Within Boltzmann equation in r2SCAN+rVV10, with Zn's mass set to 112.4, ZnMg<sub>4</sub>Se<sub>5</sub> (space group R3m, rhombohedral) (temperature: 300, grain: 20, mass of: Zn, mass: 112.4) is found to have a mean phonon thermal conductivity κ<sub>ph</sub> for 20 nm grains at 300 K from the Boltzmann transport equation with r2SCAN force constants and an altered mass for one atomic species of 2.94 W/mK.